DFT results

- HoN3O9 (P21/c): r²SCAN+rVV10 N–O nearest-neighbor distance 1.22 Å, Ho–O nearest-neighbor distance 2.30 Å
- GaGeIn2Zn2 (P-1), P-1 ordering, 33% unlike pairs: HSE06 hybrid DFT computed energy gap 0.00 eV
- BaF2FeO4P (P21/c): r²SCAN+U Pugh ratio (K/G) 1.96, longitudinal sound velocity v_L 5.62 km/s, shear wave velocity 3.09 km/s, average sound velocity 3.45 km/s, T_D 436 K, minimum lattice thermal conductivity 1.2 W/(m·K)
- Co2Al2SiGe (P4mm), 1 + 1 superlattice: SOGGA11 (remark: doubtful) formation enthalpy -0.45 eV per atom